{"compound": "L10 NiPt", "space_group": "P4/mmm", "method": "DFT (PBEsol)", "cell volume V (2 atoms) [Å³]": 25.64, "volume per atom [Å³]": 12.82}